CaMnBO4 [Ccc2]; PBE+U; volume of the conventional unit cell (56 atoms): 785.7 Å³